Calculated properties

Within r²SCAN, tetragonal Ta₃Nb₂Pt [P4/mmm, #123] is found to have a C_abs/V of a small sphere in water (400–700 nm) of 15 μm²/μm³ and a C_abs/V of a small sphere in water (700–1350 nm) of 3.5 μm²/μm³.
monoclinic Rb₂ZrClI₃Br₂ [Cm, #8] (uniaxial strain ε = +3% along [001]) was studied in r²SCAN, where its lowest optical-branch frequency at the BZ center (negative for an imaginary mode) equals 16.64 cm-1, its mean electronic dielectric constant ε_∞ equals 3.411 and its directionally averaged long-wavelength refractive index equals 1.847.
Within r²SCAN+rVV10 shifted to the HSE06 gap, SrCaCdAs2 [Cmc21] is found to have a calculated excess of the optical onset over the energy gap of 0.13 eV, an energy at which direct absorption first reaches 10 per micrometre of 2.33 eV, a direct contribution to the absorption coefficient at 589 nm of 4.7 per μm and a photovoltaic efficiency limit of a 0.5 μm film from direct optical transitions of 28.5 %.
Within r²SCAN+U, YAg2CuF8 [P-1] is found to have a F 2p electron count per atom (filled states) of 5.6 and an occupied F 2p band centre relative to E_F of -3.92 eV.
orthorhombic Cu₂CdSiTe₂Se₂ [Fmm2, #42] was studied in HSE06+SOC, where its Seebeck coefficient S_a of the undoped material at 600 K equals -301 μV K⁻¹, its Seebeck coefficient S_a of the undoped material at 900 K equals -222 μV K⁻¹, its Seebeck tensor component S_bb at 600 K without doping equals -750 μV K⁻¹, its Seebeck tensor component S_bb at 900 K without doping equals -503 μV K⁻¹, its intrinsic S_cc(600 K) equals -493 μV K⁻¹ and its intrinsic S_cc(900 K) equals -355 μV K⁻¹.
Within GFN1-xTB (tight binding), monoclinic WMoSSe₃ [Pm, #6] (+1.6% axial strain along [010] at fixed cross-section) (remark: doubtful: it relaxed to a cell whose proportions differ from the given one's by over 8%) is found to have an electron effective mass m* of 0.94 m_e.
monoclinic Pd₈AlP₂ [C2/m, #12] was studied in r²SCAN, where its interband imaginary permittivity ε″ at 3 eV equals 9.7 and its interband imaginary permittivity ε″ at 5 eV equals 6.6.
tetragonal C₂₀H₂₀AgF₆N₄Sb [I-4, #82] was studied in r²SCAN+rVV10, where its EFG tensor eigenvalue V_zz for Ag equals 3.32 ×10²¹ V/m², its EFG asymmetry parameter η at the Ag site equals 0.00, its EFG tensor eigenvalue V_zz for Sb equals -0.56 ×10²¹ V/m², its EFG asymmetry parameter η at the Sb site equals 0.00, its magnitude of the Sb quadrupole coupling constant equals 7.40 MHz and its max. NQR freq. (Sb) equals 2.22 MHz.
Within r²SCAN+rVV10, orthorhombic BaSrZnS₃ [Pnma, #62] is found to have a shear modulus of 30.6 GPa, an E of 77.1 GPa, a transverse contraction ratio of 0.26, a crystal density of 4.31 g/cm³, a K of 53.0 GPa and a universal anisotropy index A^U of 0.08.
orthorhombic Ca₈PdAu₅Zn₂ [Fmm2, #42] was studied in MACE-MPA-0 (machine-learned potential), where its volume equals 25.7 Å3/atom.
Li3Ni4SbO8 [C2/m] was studied in HSE, where its highest Ni on-site moment magnitude within atom-centered spheres equals 1.70 Bohr magnetons and its highest O on-site moment magnitude within atom-centered spheres equals 0.10 Bohr magnetons.
orthorhombic ScNiGe [Pnma, #62] was studied in r²SCAN, where its per cent change in a-axis length for a unit-cell volume change of 1 per cent equals 0.43, its percent change in lattice parameter b per 1% change in volume equals 0.29 and its percentage change in lattice constant c for a volume change of 1% equals 0.28.